First-principles data

compound; symmetry; theory; result
WNi6Cu; P4/mmm; r2SCAN; "shear modulus μ 101 GPa; Young's modulus E 264 GPa; ν 0.31; mass density 11.2 g/cm^3; inverse volume compressibility 235 GPa; universal anisotropic index 0.98"
Cu2Ge; P4/nmm; r2SCAN; "shear modulus μ 27.7 GPa; Young's modulus E 77.2 GPa; ν 0.39; mass density 8.15 g/cm^3; inverse volume compressibility 121 GPa; universal anisotropic index 1.7"
Fe14CoSi; Cmmm; r2SCAN; "shear modulus μ 76 GPa; Young's modulus E 199 GPa"
Hf12Re5Os4Au5; C2/m; r2SCAN; "shear modulus μ 56 GPa; Young's modulus E 154 GPa"
TiMnAs2; P-3m1; r2SCAN; "shear modulus μ 63 GPa; Young's modulus E 153 GPa"
YBi3S6; P21/m; r2SCAN+rVV10; "shear modulus μ 18.7 GPa; Young's modulus E 49.6 GPa; ν 0.33; mass density 6.02 g/cm^3; inverse volume compressibility 46.3 GPa; universal anisotropic index 1.2"
PbSe4; P21; r2SCAN+rVV10; "shear modulus μ 10 GPa; Young's modulus E 27 GPa"
CsBaBi; P-62m; r2SCAN+rVV10; "shear modulus μ 9.1 GPa; Young's modulus E 23.3 GPa"